Sr₂Cu₃Ga₄Al intermetallic (space group P4̄m2); DFT-r2SCAN; convex hull distance ΔE_hull 85 meV per atom; energy of cohesion 3.38 eV atom⁻¹; density of states at the Fermi energy 0.40 per eV per atom; bare electronic specific heat coefficient γ 9.5 mJ/(mol K²); mass density 5.82 g cm⁻³
Ti2TaCo3 (space group Imma); DFT-r2SCAN; convex hull distance ΔE_hull 11 meV per atom; energy of cohesion 5.58 eV atom⁻¹; density of states at the Fermi energy 0.60 per eV per atom; bare electronic specific heat coefficient γ 8.52 mJ/(mol K²); mass density 9.14 g cm⁻³; formation energy E_f calculated with spin–orbit coupling (SOC) -0.333 eV atom⁻¹
SrRh₄B (strontium rhodium boride) (space group P6/mmm); DFT-r2SCAN; convex hull distance ΔE_hull 47 meV per atom; energy of cohesion 5.29 eV atom⁻¹; density of states at the Fermi energy 1.01 per eV per atom; bare electronic specific heat coefficient γ 14.34 mJ/(mol K²); mass density 9.01 g cm⁻³
Rh2Pt6Zn (space group C2/m); DFT-r2SCAN; convex hull distance ΔE_hull 37 meV per atom; energy of cohesion 5.31 eV atom⁻¹; density of states at the Fermi energy 1.09 per eV per atom; bare electronic specific heat coefficient γ 23.13 mJ/(mol K²); mass density 18.01 g cm⁻³; formation energy E_f calculated with spin–orbit coupling (SOC) -0.143 eV atom⁻¹
Pd₂AuIn intermetallic (space group Pmma); DFT-r2SCAN; convex hull distance ΔE_hull 49 meV per atom; energy of cohesion 3.93 eV atom⁻¹; density of states at the Fermi energy 0.25 per eV per atom; bare electronic specific heat coefficient γ 2.32 mJ/(mol K²); mass density 13.02 g cm⁻³; formation energy E_f calculated with spin–orbit coupling (SOC) -0.429 eV atom⁻¹
TiMnCoGa intermetallic (space group F4̄3m); DFT-r2SCAN; convex hull distance ΔE_hull 100 meV per atom; energy of cohesion 4.18 eV atom⁻¹; density of states at the Fermi energy 0.81 per eV per atom; bare electronic specific heat coefficient γ 7.64 mJ/(mol K²); mass density 7.12 g cm⁻³
Co3Ga (space group Fm-3m); DFT-r2SCAN; convex hull distance ΔE_hull 11 meV per atom; energy of cohesion 4.34 eV atom⁻¹; density of states at the Fermi energy 0.76 per eV per atom; bare electronic specific heat coefficient γ 7.16 mJ/(mol K²); mass density 8.96 g cm⁻³
La₃In₂Ge (lanthanum indium germanide) (space group P3̄m1); DFT-r2SCAN; convex hull distance ΔE_hull 107 meV per atom; energy of cohesion 4.09 eV atom⁻¹; density of states at the Fermi energy 0.46 per eV per atom; bare electronic specific heat coefficient γ 6.48 mJ/(mol K²); mass density 6.81 g cm⁻³
Yb₂Ni₇ intermetallic (space group R3̄m); DFT-r2SCAN; convex hull distance ΔE_hull 0.0 meV per atom; energy of cohesion 4.32 eV atom⁻¹; density of states at the Fermi energy 1.67 per eV per atom; bare electronic specific heat coefficient γ 35.37 mJ/(mol K²); mass density 10.26 g cm⁻³; formation energy E_f calculated with spin–orbit coupling (SOC) -0.276 eV atom⁻¹
Mg2RuIn (space group Immm); DFT-r2SCAN; convex hull distance ΔE_hull 48 meV per atom; energy of cohesion 3.14 eV atom⁻¹; density of states at the Fermi energy 0.25 per eV per atom; bare electronic specific heat coefficient γ 2.40 mJ/(mol K²); mass density 6.17 g cm⁻³
BaMg₆Zn₂ intermetallic (space group P4/mmm); DFT-r2SCAN; convex hull distance ΔE_hull 28 meV per atom; energy of cohesion 1.79 eV atom⁻¹; density of states at the Fermi energy 0.49 per eV per atom; bare electronic specific heat coefficient γ 10.35 mJ/(mol K²); mass density 3.12 g cm⁻³
CaScAg₂ intermetallic (space group P4/mmm); DFT-r2SCAN; convex hull distance ΔE_hull 21 meV per atom; energy of cohesion 3.23 eV atom⁻¹; density of states at the Fermi energy 0.76 per eV per atom; bare electronic specific heat coefficient γ 7.16 mJ/(mol K²); mass density 5.59 g cm⁻³
Ba₂Pd₂Cu₁₅ intermetallic (space group R3̄m); DFT-r2SCAN; convex hull distance ΔE_hull 100 meV per atom; energy of cohesion 3.74 eV atom⁻¹; density of states at the Fermi energy 0.30 per eV per atom; bare electronic specific heat coefficient γ 13.5 mJ/(mol K²); mass density 8.41 g cm⁻³
Ni₂AlSi (nickel aluminum silicide) (space group P4/mmm); DFT-r2SCAN; convex hull distance ΔE_hull 49 meV per atom; energy of cohesion 4.93 eV atom⁻¹; density of states at the Fermi energy 0.23 per eV per atom; bare electronic specific heat coefficient γ 2.16 mJ/(mol K²); mass density 6.35 g cm⁻³
Rh₂FeSn intermetallic (space group Fm3̄m); DFT-r2SCAN; convex hull distance ΔE_hull 53 meV per atom; energy of cohesion 5.03 eV atom⁻¹; density of states at the Fermi energy 0.52 per eV per atom; bare electronic specific heat coefficient γ 4.88 mJ/(mol K²); mass density 10.52 g cm⁻³; formation energy E_f calculated with spin–orbit coupling (SOC) -0.327 eV atom⁻¹
LaScRuSi₂ (lanthanum scandium ruthenium silicide) (space group I4̄m2); DFT-r2SCAN; convex hull distance ΔE_hull 113 meV per atom; energy of cohesion 5.51 eV atom⁻¹; density of states at the Fermi energy 0.53 per eV per atom; bare electronic specific heat coefficient γ 6.20 mJ/(mol K²); mass density 5.81 g cm⁻³